According to PBEsol+DMFT, tetragonal ordered Sr0.5Ca0.5RuGe [#99] has a γ of 2.124 mJ/(mol K²).

At the r²SCAN level, orthorhombic Zr6VRu5 [#71] shows an energy above hull (E_hull) of 4 meV/atom, a cohesive energy (E_coh) of 6.46 eV atom⁻¹, a Fermi-level density of states of 0.34 per eV per atom, a bare Sommerfeld coefficient of 9.6 mJ/(mol K²) and a density ρ of 8.69 g/cc.

According to PET-OMAD-S (machine-learned potential), orthorhombic tantalum diboride (TaB2) [#59] has a lowest optical-branch frequency at the BZ center (negative for an imaginary mode) of 156.1 cm⁻¹, an orientation-averaged linear thermal expansion coefficient α_L(300 K) of 5.114 10⁻⁶/K, an average Grüneisen parameter at 300 K of 1.304, a Cp (300 K) of 51.63 J/(mol K) and an entropy at 298.15 K of 47.70 J/(mol K). Measurements on TaB2 (P6/mmm) find a linear thermal expansion coefficient of 8.2 10⁻⁶/K and a heat capacity of 48.12 J/(mol K) (298.15 K). Measurements on TaB2 (hexagonal, P6/mmm) find a standard entropy of 46 J/(mol K) (298 K).

At the r²SCAN level, tetragonal ordered Mg0.5Cd0.5GeP2 [#82] shows an orientation-averaged linear thermal expansion coefficient α_L(300 K) of 4.815 10⁻⁶/K, an average Grüneisen parameter at 300 K of 0.644, a Cp (300 K) of 87.96 J/(mol K) and an entropy at 298.15 K of 109.88 J/(mol K).

At the r²SCAN level, monoclinic Mg16PtAl12 [#8] shows an energy above hull (E_hull) of 27 meV/atom, a cohesive energy (E_coh) of 2.73 eV atom⁻¹, a Fermi-level density of states of 0.33 per eV per atom, a bare Sommerfeld coefficient of 22.9 mJ/(mol K²), a density ρ of 2.69 g/cc and a ΔE_f with SOC of -0.097 eV atom⁻¹.

According to self-consistent phonons (a learned potential corrected by r²SCAN+rVV10, on DFT's structure as the potential relaxed it when warm), trigonal ordered Mg0.8Cd0.2Se [#156] has a SCPH vibrational entropy S_vib at 300 K (r2SCAN-corrected potential) of 68.8 J/(mol K), a vibrational free energy F_vib at T = 300 K (SCPH, r²SCAN-corrected ML potential) of -23.9 meV/atom, an equilibrium volume at 300 K (SCPH, r2SCAN-corrected MLIP) of 26.69 Å³ per atom and an anharmonicity measure σ at 300 K from SCPH with an r2SCAN+rVV10-corrected potential of 0.24.

At the r²SCAN level, DyZnIn [P63/mmc] shows an energy above hull (E_hull) of 0.0 meV/atom, a Fermi-level density of states of 0.57 per eV per atom, a bare Sommerfeld coefficient of 4.05 mJ/(mol K²) and a density ρ of 8.49 g/cc.

According to r²SCAN, cubic LaPt4Zn [#216] has an energy above hull (E_hull) of 81 meV/atom, a cohesive energy (E_coh) of 5.52 eV atom⁻¹, a Fermi-level density of states of 0.35 per eV per atom, a bare Sommerfeld coefficient of 4.86 mJ/(mol K²), a density ρ of 14.82 g/cc and a ΔE_f with SOC of -0.799 eV atom⁻¹.